{"compound": "Sc3GaC", "space_group": "Pm-3m", "system": "hole carriers", "method": "HSE06 + SOC", "peak τ-scaled power factor σS²/τ at 300 K [×10¹⁰ W/(m K² s)]": 6.8, "peak τ-scaled power factor σS²/τ at 600 K [×10¹⁰ W/(m K² s)]": 22, "peak τ-scaled power factor σS²/τ at 900 K [×10¹⁰ W/(m K² s)]": 36}
{"compound": "bismuth oxysulfide", "space_group": "Pnnm", "system": "electron carriers", "method": "r2SCAN + SOC", "remark": "The undoped crystal's own electrons and holes change the coefficient by 10 μV/K or more up to 10¹⁸ per cm³ at 900 K, and the second set's often at heavier doping and lower temperature too. Those values hang on the gap, and on giving electrons and holes the same relaxation time. r2SCAN usually makes a gap too narrow. HSE06 gives these bands a gap of 1.25 eV", "(S²σ/τ)_max at T = 300 K subject to abs(S) ≥ 100 μV/K [×10¹⁰ W/(m K² s)]": 2.1, "(S²σ/τ)_max at T = 600 K subject to abs(S) ≥ 100 μV/K [×10¹⁰ W/(m K² s)]": 5.9, "(S²σ/τ)_max at T = 900 K subject to abs(S) ≥ 100 μV/K [×10¹⁰ W/(m K² s)]": 19}
{"compound": "C4H14Li2O12P4", "space_group": "C2/c", "system": "hole carriers", "method": "r2SCAN + SOC", "peak τ-scaled power factor σS²/τ at 300 K [×10¹⁰ W/(m K² s)]": 9.8, "peak τ-scaled power factor σS²/τ at 600 K [×10¹⁰ W/(m K² s)]": 13, "peak τ-scaled power factor σS²/τ at 900 K [×10¹⁰ W/(m K² s)]": 13}
{"compound": "ZnTaO3", "space_group": "P-1", "system": "electrons", "method": "r2SCAN + SOC", "(S²σ/τ)_max at T = 300 K subject to abs(S) ≥ 100 μV/K [×10¹⁰ W/(m K² s)]": 8.5}